DFT results

AgSnBi (I4mm), (100) surface, 5.0 Å film | HISS | work function 3.90 eV
MoSi2-type FeAl2 (No. 139) | DFT-r2SCAN | elastic constant C33 239.3 GPa | elastic constant C44 191.3 GPa | Poisson's ratio (Hill average) 0.183 | longitudinal speed of sound in a polycrystal 8.361 km/s | transverse speed of sound in a polycrystal 5.209 km/s | elastic Debye temperature 738.0 K
Sr2InTiS5 (Cmc21) | DFT-r2SCAN | electron mass (along a) 13 m_e | electron mass (along b) 36 m_e
Mg2Pd5As (No. 55) | DFT-r2SCAN | elastic constant (C11) 201 GPa | elastic constant (C12) 89.4 GPa | elastic constant (C13) 114 GPa | elastic constant (C22) 225 GPa | elastic constant (C23) 108 GPa | elastic constant (C33) 187 GPa
HfO2 glass, Li incorporated on the Hf site, mean over sites | DFT-r2SCAN (remark: the same calculation in HSE06 failed its lab check; a learned potential made the glass) | transition level above valence band (-1/-2) 1.13 eV | transition level above valence band (-2/-3) 0.98 eV | transition level above valence band (-1/-3) 1.06 eV
TaRh5Al4 (P4/mmm) | DFT-r2SCAN (remark: metallic, and in good metals electrons carry most of the heat) | bulk over shear modulus 1.83 | longitudinal sound speed 6.32 km/s | transverse sound speed 3.56 km/s | mean sound speed 3.96 km/s | Debye temperature 493 K | minimum lattice thermal conductivity 1.3 W/(m K)
Mg2Rh5GeB2 (No. 127), (210) facet, terminated by Mg over 2 Rh (out of Rh3Ge) and Mg | DFT-r2SCAN | work function 4.29 eV
CaAlAsO (No. 186) | DFT-r2SCAN | strongest infrared line 358 cm-1 | strongest infrared line's intensity 1195 km/mol | total infrared intensity 2479 km/mol | highest polar longitudinal frequency 794 cm-1
K3NpCl6 (No. 148) | r2SCAN+rVV10 | hole mass (along c) 30 m_e
rock-salt ZrC (Fm-3m) | BEEF-vdW | elastic constant C33 463 GPa | elastic constant C44 151 GPa | elastic constant C66 151 GPa; vs lab value: C44 = 159.3 GPa (single crystal, 298 K, carbon-deficient, ZrC0.89 to ZrC0.94)
bismuth niobium titanium oxide glass (Bi0.58Nb0.35Ti0.07O1.885) | r2SCAN+rVV10 (remark: a learned potential made the glass) | harmonic heat capacity (100 K) 0.151 J/(g K) | harmonic heat capacity (150 K) 0.208 J/(g K) | harmonic heat capacity (200 K) 0.251 J/(g K) | harmonic heat capacity (250 K) 0.282 J/(g K) | harmonic heat capacity (300 K) 0.305 J/(g K) | harmonic heat capacity (400 K) 0.333 J/(g K)
RuRh3Pt4 (C2/m) | DFT-r2SCAN | unscreened plasma energy of free electrons 6.70 eV | least unscreened plasma energy over polarisations 6.50 eV | plasmonic quality −ε1/ε2 at 633 nm 1.3 | sunlight absorbed by an opaque piece 17 % | daylight through a 10 nm film 12 % | width of hyperbolic range 0.00 eV
RbZr2N3 (No. 164), temperature: 300, bands: hse06, carriers: electrons, doping: 19 | strained cells' levels (r2SCAN, without spin-orbit coupling) | electrons' deformation potential 3.4 eV
Fe4NiPd15 (No. 123) | DFT-r2SCAN | mean Bader basin volume (Fe) 10.7 Å³ | mean Bader basin volume (Ni) 11.4 Å³ | mean Bader basin volume (Pd) 15.5 Å³
Ti3Nb2In (No. 123) | r2SCAN + spin-orbit coupling | magnetic anisotropy constant -0.33 MJ/m³ | magnetic anisotropy energy -0.075 meV per magnetic atom
Cu2Al2TeS3 (No. 5), F incorporated on the Te sublattice | DFT-HSE06 | transition level above valence band (+1/-1) 1.72 eV | transition level below conduction band (+1/-1) 0.66 eV
CaMg2Rh2 (No. 127) | DFT-r2SCAN (remark: metallic, and in good metals electrons carry most of the heat) | bulk over shear modulus 2.15 | longitudinal sound speed 5.03 km/s | transverse sound speed 2.69 km/s | mean sound speed 3.01 km/s | Debye temperature 343 K | minimum lattice thermal conductivity 0.85 W/(m K)
thortveitite-type In2Si2O7, Cl incorporated on the O sublattice, site 2c at 0 0 0.5 | r2SCAN with HSE06 band edges (remark: further charges may be stable) | transition level above valence band (+1/0) 4.64 eV | transition level below conduction band (+1/0) 0.07 eV
pyrochlore Sc2Si2O7, Ni incorporated on the Sc sublattice, in the growth that favours it most | r2SCAN with HSE06 band edges | formation energy with Fermi level at valence band top (charge +1) 1.08 eV | formation energy with Fermi level at valence band top (charge 0) 1.39 eV | formation energy with Fermi level at valence band top (charge -1) 2.74 eV | formation energy with Fermi level at valence band top (charge -2) 7.38 eV | formation energy with Fermi level at valence band top (charge -3) 13.07 eV
crystalline V3NbC4 on amorphous HfO2 with 7 O/nm² between them | r2SCAN with HSE06 band edges (remark: a learned potential made the glass; doubtful) | hole barrier 3.534 eV
HfNb2Te2 (I4/mmm) | r2SCAN+rVV10 | mean Bader charge (Hf) 0.96 e | mean Bader charge (Nb) 0.31 e | mean Bader charge (Te) -0.79 e
BeSiAsP (No. 24), at 300 K | DFT-r2SCAN | lattice thermal conductivity 100 W/(m K) | isotopically pure lattice thermal conductivity 100 W/(m K) | lattice thermal conductivity in 100 nm grains 22 W/(m K) | lattice thermal diffusivity 55 mm²/s | isochoric heat capacity 1.83 MJ/(m³ K) | heat capacity weighted anharmonic linewidth percent of frequency 0.27
Y2CoNiZn (Imm2) | DFT-r2SCAN | resistivity times mean free path along worst axis 29.0 ×10⁻¹⁶ Ω m²
SrO2 (No. 139), (110) facet, terminated by SrO2 over SrO2, from the bulk band edges | DFT-r2SCAN | surface electron affinity 0.21 eV
Ag2NiPbO4 (No. 10) | CHGNet 0.3.0 (machine-learned potential) (remark: not the ground state) | lowest optical phonon at the zone centre (negative if imaginary) 59.46 cm⁻¹
Tl3Co2Cl8 (C2/m) | r2SCAN+U+rVV10 | electrons per atom (filled shells, Tl 6s) 1.9 | band centre from the Fermi level (filled shells, Tl 6s) -3.07 eV | electrons per atom (filled shells, Tl 6p) 0.7 | electrons per atom (filled shells, Co 3d) 7.2 | band centre from the Fermi level (filled shells, Co 3d) -3.45 eV | electrons per atom (filled shells, Cl 3p) 5.5
Im-3m Nb(100) on Pm-3m PdCu3(100) | r2SCAN+rVV10 | work of separation 3.84 J/m² | shortest distance across 2.52 Å | contact potential -1.25 eV
AlBN2 (No. 26), -3.6% biaxial strain in the (100) plane | DFT-r2SCAN | energy relative to the unstrained cell 47.03 meV/atom | mean in-plane stress, positive in tension -26.20 GPa
Hf2Fe2Al (No. 71) | DFT-r2SCAN | field gradient Vzz (Al) 3.75 ×10²¹ V/m² | field gradient's asymmetry (Al) 0.40 | quadrupole coupling size (Al) 13.3 MHz | highest NQR line (Al) 3.87 MHz
scheelite-type BaMoO4 (I41/a) | r2SCANh | formation energy -2.74 eV per atom; vs lab value: formation enthalpy = -1548 kJ/mol
bixbyite In2O3 (Ia-3), Mg on In's site | DFT-HSE06 | transition level above valence band (0/-1) 0.76 eV | transition level below conduction band (0/-1) 1.84 eV
Y4PdSi3 (No. 25) | DFT-r2SCAN | mean Bader basin volume (Y) 16.8 Å³ | mean Bader basin volume (Pd) 29.4 Å³ | mean Bader basin volume (Si) 27.2 Å³